Simulation summary

lithium gallium silicide LiGa6Si (Cmce, #64) by r²SCAN+rVV10 => formation energy -0.10 eV/atom
NbTi3C2 (Pm) by N12 => formation energy -0.64 eV/atom